{"compound": "SrSnO3", "space_group": "#74", "system": "V_Sr, growth conditions giving the lowest defect formation energy", "method": "r2SCAN with HSE06 band edges", "remark": "The perfect crystal gains by a distortion that a defect or a carrier set off in another calculation, so it is probably unstable at 0 K, and these numbers are for the undistorted form", "formation energy with Fermi level in mid gap [eV]": 2.84}
{"compound": "LaRhAgSn2", "space_group": "#129", "method": "DFT-r2SCAN", "states at Fermi level with spin-orbit coupling [per eV per atom]": 0.46}